First-principles data

Q: What does r2SCAN give for AgMoO₃F [P2₁/m]?
A: The mean electron effective mass is 1.90 m_e.

Q: What does r2SCAN give for pyrite-type SnN₂?
A: The nearest neighbours (N–N) is 1.48 Å and the nearest neighbours (Sn–N) is 2.20 Å.

Q: What does r2SCAN give for Sr₂ZnGeSi₂ [P6₃/mmc]?
A: The bulk modulus is 54 GPa.

Q: What does r2SCAN give for CaSc₂Cu₄Si₄ [Immm]?
A: The resistivity times mean free path along worst axis is 60.4 ×10⁻¹⁶ Ω m².

Q: What does HSE06 give for K3MgCl5 [I4/mcm]?
A: The theoretical band gap is 5.8 eV.

Task: estimate the PET-MAD-S 1.6 (machine-learned potential) result for AgCd2AlSe4 [I-42m] (remark: without LO-TO splitting).
Answer: highest zone-center phonon frequency 342 cm-1

Task: estimate the HSE06 result for a disordered solid solution of CuAl₀.₃₇₅Ga₀.₆₂₅Se₂ [I-42d].
Answer: theoretical band gap with spin-orbit coupling 1.63 eV and theoretical gap bowing 0.23 eV

Task: estimate the r2SCAN+rVV10 result for NaPuBr₄ [C2/m].
Answer: field gradient Vzz (Na) 0.43 ×10²¹ V/m², field gradient's asymmetry (Na) 0.44, quadrupole coupling size (Na) 1.09 MHz and highest NQR line (Na) 0.562 MHz

Task: estimate the r2SCAN result for double perovskite strontium yttrium tantalate (at 300 K).
Answer: frequency below which heat is carried (50%) 60 cm-1 and frequency below which heat is carried (90%) 201 cm-1

Q: What does r2SCAN give for SrMg₂Rh [R3m]?
A: The volume is 26 Å³/atom.

Task: estimate the r2SCAN result for FeCo2Pt8 [C2/m].
Answer: states at the Fermi level per eV per atom of its element (Fe 3d) 0.62, states at the Fermi level per eV per atom of its element (Co 3d) 1.00 and states at the Fermi level per eV per atom of its element (Pt 5d) 0.64

Task: estimate the HSE06 result for RuGe [Pm-3m] (remark: without LO-TO splitting).
Answer: highest zone-center phonon frequency 165 cm-1

Task: estimate the r2SCAN with HSE06 band edges result for N on O's site in AgBiCr2O8 [I-4] (site 8g at 0.13 0.74 0.83) (remark: By its imaginary polar vibration the perfect crystal would distort at 0 K, and these numbers are for the undistorted form).
Answer: transition level above valence band (+3/+2) 0.94 eV and transition level below conduction band (+3/+2) 1.60 eV

Task: estimate the PBEsol result for MgCd₂ZnO₄ [Cm].
Answer: formation energy -1.5 eV/atom

As measured, Mn5V2O8(OH)4 (C2/m) has a Néel temperature of 57 K (reppiaite, canted antiferromagnetic ordering).
Q: What does r2SCAN+U give for reppiaite (Mn₅V₂O₈(OH)₄)?
A: The Neel temperature is 43 K, the mean field temperature is 148 K and the Curie Weiss temperature is -107 K.

Q: What does rVV10 give for TiNb₃S₈ [C2/m]?
A: The lowest optical phonon at the zone centre (negative if imaginary) is 98.95 cm⁻¹.

Task: estimate the r2SCAN result for Sr2SbI [R-3m].
Answer: r2SCAN gap without the coupling 1.43 eV

Task: estimate the GW (G0W0 from HSE06) result for Cs₃RbBr₃I [Amm2].
Answer: theoretical band gap 6.5 eV

Task: estimate the r2SCAN + spin-orbit coupling result for HfNiSi [Pnma] (remark: The undoped crystal's own electrons and holes change the coefficient by 10 μV/K or more up to 10²⁰ per cm³ at 300 K, up to 10²¹ at 600 K and up to 10²¹ at 900 K, and the second set's often at heavier doping and lower temperature too. Those values, of which some even have their sign reversed, hang on the overlap, and on giving electrons and holes the same relaxation time. HSE06 gives these bands no gap).
Answer: undoped Seebeck coefficient with scattering by density of states (300 K) 24 μV/K, undoped Seebeck coefficient with scattering by density of states (600 K) 10 μV/K and undoped Seebeck coefficient with scattering by density of states (900 K) -3 μV/K

Task: estimate the r2SCAN result for ZrPtZn2 [Cmcm].
Answer: mean Bader basin volume (Zr) 14.8 Å³, mean Bader basin volume (Pt) 23.1 Å³ and mean Bader basin volume (Zn) 14.1 Å³

Q: What does r2SCAN give for Sc₂PtAg [Fm-3m]?
A: The interband ε2 (3 eV) is 6.1 and the interband ε2 (5 eV) is 9.3.

Q: What does r2SCAN give for La₄Cu₃MoO₁₂ [P2₁/m]?
A: The energy above hull is 21 meV/atom, the cohesive energy is 5.93 eV/atom and the density is 5.75 g/cm³.

Task: estimate the r2SCAN result for BaMgPtGa₂ [Imm2].
Answer: width of hyperbolic range 0.00 eV and mean interband ε2 from 800 to 2500 nm 37

Q: What does r2SCAN give for URhGa5 [P4/mmm] (+0.8% uniaxial strain along [100])?
A: The theoretical band gap is 0.0 eV.